Computed values

According to r2SCAN, of the electrons alone, at long wavelengths, TaO2I (Cm) has an optical birefringence of 0.247 and a refractive index (RI) of 2.429.

At the HSE level, alpha-PbO2-type calcium chloride shows a calculated bandgap energy of 7.04 eV. When CaCl2 (Pnnm) is measured, the band gap is 10.5 eV (single crystal, XPS and quantum yield).